formula  symmetry  functional  remark  result
Rb4Ag2PAs  Amm2  r2SCAN meta-GGA  -  conventional cell volume 515.4 Å³; number of formula units Z 2
Na3BiO4  I4/mmm  GGA-PBEsol  doubtful: it relaxed to a cell whose proportions differ from the given one's by over 8%  volume of the unit cell (16 atoms) 208.4 Å³; volume per atom 13.02 Å³
Tl2SnS3  C2/m  revPBE  -  volume of the conventional unit cell 992.9 Å³; number of atoms in the cell 24; volume per atom 41.37 Å³
RuNbO4  Cmmm  PET-OMat-S (machine-learned potential)  -  unit cell volume 138.6 Å³; number of formula units Z 2
β-ThSiO4  -  r2SCAN meta-GGA  -  unit-cell volume 298.6 Å³; number of atoms in the cell 24
GeSi5N8  R-3m  PET-OMat-S (machine-learned potential)  -  cell volume V (hexagonal axes) 366.1 Å³; number of atoms in the cell 42; volume per atom 8.717 Å³
TiS2I2  P-1  PET-OMat-S+D3(BJ) (machine-learned potential)  -  conventional cell volume 267.3 Å³; number of atoms in the cell 10
Mn2FeCuN  P4/mmm  r2SCAN meta-GGA  -  unit cell volume (5 atoms) 58.35 Å³